Compound	Space group	Method	Result
orthorhombic YGaAl3N5	Imm2, no. 44	r²SCAN	cell volume (20 atoms) 238.9 Å³
rhombohedral Li2VNbO6	R3, no. 146	SevenNet-0 (machine-learned potential)	unit cell volume (hexagonal axes) 315.6 Å³; number of atoms in the cell 30
rhombohedral CaHgBr2	R-3m, no. 166	r2SCAN+rVV10	cell volume (hexagonal axes) 473.0 Å³; number of formula units Z 3
trigonal In3GaS4	P3m1, no. 156	PBE+D3(BJ)	unit-cell volume 398.9 Å³; number of formula units Z 2
tetragonal In3AlBi4	P-4m2, no. 115	PET-OMat-S (machine-learned potential)	unit-cell volume (8 atoms) 308.4 Å³
GaAl4AsSb4	R3m	HSE06	cell volume V (hexagonal axes) 841.7 Å³; number of formula units Z 3
monoclinic La4CoAg2	C2/m, no. 12	r²SCAN	conventional cell volume (Z = 2) 404.7 Å³; volume per atom 28.91 Å³
Ca2SiS4	Pnma	r²SCAN	conventional cell volume (Z = 4) 691.9 Å³
K2LiOCl	P4/mmm	r²SCAN	unit cell volume (5 atoms) 105.7 Å³
α-NbPd3	-	r²SCAN	cell volume V (Z = 2) 122.1 Å³; volume per atom 15.26 Å³
Sn2Ge2SSe3	Pm	rev-vdW-DF2	unit-cell volume (8 atoms) 198.2 Å³
CaTiF5	C2/c	HSE06	cell volume (Z = 4) 421.8 Å³
orthorhombic tin monoxide	Pmn21, no. 31	PBE+D3(BJ)	unit-cell volume (Z = 2) 74.85 Å³
ScIn2N3	P-3m1	PET-OMat-S+D3(BJ) (machine-learned potential)	unit cell volume 73.29 Å³; number of atoms in the cell 6
orthorhombic Al2WO6	Pbcn, no. 60	r²SCAN	cell volume V 341.3 Å³; number of atoms in the cell 36
Lu3GaAlN5	I4mm	r²SCAN	cell volume V (Z = 2) 238.7 Å³; volume per atom 11.93 Å³
rock-salt germanium telluride	-	PBEsol	unit cell volume (8 atoms) 206.1 Å³
cubic tungsten dinitride	Fm-3m, no. 225	r²SCAN	unit cell volume (12 atoms) 117.8 Å³
Ta2CO	P4/mmm	TM	conventional cell volume 44.09 Å³; number of atoms in the cell 4; volume per atom 11.02 Å³
Na2ZrTeO6	P21/c	r²SCAN	unit cell volume 238.0 Å³; number of formula units Z 2
tetragonal CdLaZnIn2	I4mm, no. 107	vdW-DF3-opt1	volume of the unit cell (10 atoms) 236.3 Å³
zinc-blende gallium bismuthide	-	r²SCAN	unit cell volume (8 atoms) 255.2 Å³
rhombohedral Li3In2	R-3m, no. 166	PET-OMAD-S (machine-learned potential)	unit cell volume (hexagonal axes, Z = 3) 276.3 Å³; volume per atom 18.42 Å³
rhombohedral In6AlAs6P	R3m, no. 160	SOGGA	cell volume (hexagonal axes, Z = 3) 1123 Å³